In4PSb3 in P-4m2; PET-OMat-S+D3(BJ) (machine-learned potential); volume of the conventional unit cell: 260.1 Å³; number of formula units Z: 1; volume per atom: 32.51 Å³
orthorhombic Bi2Se3 in Pnma; PET-OMAD-S (machine-learned potential); unit-cell volume (20 atoms): 549.1 Å³
cubic SrHfO$_3$; MACE-MPA-0 (machine-learned potential); conventional cell volume (Z = 1): 70.98 Å³
Al3BP3As in Pmm2; HSE03+SOC; unit cell volume: 299.5 Å³; number of formula units Z: 2
TaIr2 in P-1; GGA-PBEsol; unit cell volume: 90.86 Å³; number of atoms in the cell: 6
Sr$_2$MnPt$_3$Sb$_4$ in No. 115; r²SCAN; conventional cell volume: 236.3 Å³; number of atoms in the cell: 10
MgZn5O6 in C222; SevenNet-0 (machine-learned potential); volume of the conventional unit cell: 297.7 Å³; number of formula units Z: 2; volume per atom: 12.40 Å³
Ba4PtAg in C2/m; r2SCAN+rVV10; conventional cell volume (12 atoms): 570.8 Å³
ZnSe in No. 186; GGA-PBEsol; conventional cell volume: 447.1 Å³; number of atoms in the cell: 20
Li2O in Fm-3m; HSE; unit cell volume (12 atoms): 95.28 Å³
CsAgHfF$_6$ in No. 156; r²SCAN; volume of the conventional unit cell (Z = 1): 160.7 Å³; volume per atom: 17.85 Å³
RaO in No. 194; PET-MAD-S 1.6 (machine-learned potential); conventional cell volume (4 atoms): 90.44 Å³
YSc$_4$N$_5$ in No. 12; r²SCAN; unit cell volume: 242.5 Å³; number of formula units Z: 2
NiAu$_2$Zn in No. 123; GGA-PBEsol; conventional cell volume (4 atoms): 57.52 Å³
Y$_3$In$_2$Ag in No. 164; GGA-PBEsol; cell volume (Z = 1): 149.4 Å³; volume per atom: 24.90 Å³
Co$_5$NiSe$_8$ in No. 216; MACE-MPA-0 (machine-learned potential); cell volume: 978.3 Å³; number of atoms in the cell: 56
AgGaSTe in I212121; GGA-PBEsol; cell volume: 399.7 Å³; number of formula units Z: 4; volume per atom: 24.98 Å³
ZrMoTe$_8$ in No. 89; GGA-PBE; unit cell volume (Z = 1): 303.1 Å³
ZrAgAl in No. 107; PET-OMAD-S (machine-learned potential); volume of the unit cell: 106.5 Å³; number of atoms in the cell: 6
Ag2PbCdF6 in P21/c; r²SCAN; cell volume (Z = 2): 318.6 Å³; volume per atom: 15.93 Å³
Sn$_3$Ge$_2$SiN$_8$ in No. 6; GGA-PBEsol; cell volume V: 196.9 Å³; number of formula units Z: 1
Zn2Zr3O8 in P63mc; r²SCAN; unit cell volume (Z = 2): 326.6 Å³; volume per atom: 12.56 Å³
NaHgF$_2$ in No. 166; r²SCAN; unit cell volume (hexagonal axes, 12 atoms): 189.3 Å³; volume per atom: 15.78 Å³
LiSbTe$_2$ in No. 166; PBE+D3; volume of the unit cell (hexagonal axes): 334.5 Å³; number of atoms in the cell: 12; volume per atom: 27.87 Å³
ScAl(BO3)2 in R-3; r²SCAN; cell volume (hexagonal axes): 267.6 Å³; number of atoms in the cell: 30
BNbO4 in I41/amd; r²SCAN; volume of the unit cell (24 atoms): 213.2 Å³
WMoB in No. 69; r²SCAN; volume of the conventional unit cell: 293.0 Å³; number of atoms in the cell: 24
Mn4PdAl5 in P4/mmm; PET-OMat-S (machine-learned potential); cell volume: 135.1 Å³; number of formula units Z: 1
ScV$_3$O$_6$ in No. 146; MACE-MPA-0 (machine-learned potential); cell volume V (hexagonal axes, 30 atoms): 329.5 Å³; volume per atom: 10.98 Å³
YSi2 in P6/mmm; PBEsol+U; unit cell volume (Z = 1): 55.85 Å³; volume per atom: 18.62 Å³
RbGaPH in No. 156; GGA-PBEsol; volume of the conventional unit cell (4 atoms): 83.43 Å³
defect chalcopyrite HgGa2Se4 in I-4; GGA-PBEsol; cell volume V (Z = 2): 352.8 Å³; volume per atom: 25.20 Å³